Computed values

compound	symmetry	case	method	remark	result
intermetallic HfRhGa	P-62m	-	DFT (r2SCAN)	-	electron occupation of the 5d subshell per hafnium atom 2.9; EF-referenced center of mass of the occupied Hf 5d partial DOS -2.67 eV; electron occupation of the 4d subshell per rhodium atom 8.3; EF-referenced center of mass of the occupied Rh 4d partial DOS -3.01 eV; electron occupation of the 4s subshell per gallium atom 1.1; EF-referenced center of mass of the occupied Ga 4s partial DOS -7.03 eV
Mg2PdGa3	P63/mmc	(10-10) surface, 4.5 Å film	hybrid DFT (HSE06)	-	calculated bandgap energy 0.00 eV
Cs2TlRuF6 (cesium thallium ruthenium fluoride)	Fm-3m	-	DFT (r2SCAN)	the magnetic order is undecided	magnetic moment per atom 0.10 μ_B/atom
tetragonal HfO3Sr	-	aluminum replacing hafnium (AlHf)	hybrid DFT (HSE06)	The perfect crystal gains by a distortion that a defect or a carrier set off in another calculation, so it is probably unstable at 0 K, and these numbers are for the undistorted form	trap level Et − Ev (+1/-1) 1.07 eV; trap depth Ec − Et (+1/-1) 4.66 eV
S5Te3TiV3	P3m1	-	r²SCAN+D3(BJ)	-	ΔEf -0.88 eV/atom
YP7 (yttrium phosphide)	P21/c	-	DFT (r2SCAN)	-	me* (DOS) 2.2 m_0; effective conduction band density of states (300 K) 8.4e+19 cm^-3; splitting between the lowest and second-lowest conduction bands 0.00 eV; effective mass of holes 0.83 m_0; hole density-of-states effective mass 2.1 m_0; valence band effective density of states Nv at 300 K 7.7e+19 cm^-3
intermetallic LaFe2Al	Pmma	-	DFT (r2SCAN)	-	ρλ along the worst axis 77.2 ×10⁻¹⁶ Ω m²
FeO12P3TiZn	R3c	for T = 300 K	r²SCAN+U	-	lattice thermal conductivity along the a axis 2.1 W/m-K; b-axis lattice thermal conductivity 2.1 W/m-K; lattice thermal conductivity along the c axis 1.7 W/m-K
intermetallic Y2Ni2Ga	C2/c	-	DFT (r2SCAN)	-	elastic constant C46 2.3 GPa
Hf2VN4 (hafnium vanadium nitride)	P63/mmc	-	r²SCAN+rVV10	-	average volume per atom 11.5 Å³ per atom
ZnGaON	Pca21	Ni on Zn's site	r²SCAN with HSE06 band edges	further charges may be stable	no-phonon line energy for electron trapping by the defect in charge state +1 1.69 eV; reorganization energy for electron capture by the q = +1 defect 0.55 eV; mean phonon energy ħω for electron capture at q = +1 65 meV; lower bound on the HR factor for electron capture at charge +1 8.4; classical electron capture barrier for charge state +1 0.59 eV; peak photon energy emitted if electron capture by the +1 charge state is radiative 1.14 eV
Br2Cu2O6Sr2Te	P21/c	-	DFT (r2SCAN)	-	root mean square displacement (RMSD) of O along the crystallographic a axis at 298 K 0.105 angstrom; r.m.s. amplitude of vibration of oxygen parallel to the b axis at 298 K 0.079 angstrom; square root of the c-axis mean-square displacement (MSD) of O at 298 K 0.085 angstrom
ZnN6 (zinc nitride)	C2	-	HSE06+BSE	-	exciton binding energy (lowest direct state) 2.288 eV
chalcopyrite Ga2AsP	I-42d	O on As's site, in the growth that favours it most	r²SCAN with HSE06 band edges	-	energy of defect formation with the Fermi level at the gap centre 2.35 eV
orthorhombic Te2SO7(010)/trigonal CaCd2Sb2(10-11) heterojunction	-	-	r²SCAN+rVV10 with HSE06 band edges	-	valence band lineup (Te2SO7 measured from CaCd2Sb2) -4.66 eV; conduction band lineup (Te2SO7 measured from CaCd2Sb2) -0.409 eV
CN2VZr2	P3m1	neutral vacancy on the nitrogen sublattice (v_{N}) (next to 6 Zr), supercell size: 24 atoms	PBEsol+DMFT	-	largest paramagnetic-state d-shell local moment at long times 0.649 Bohr magnetons; maximum equal-time d-shell moment 1.919 Bohr magnetons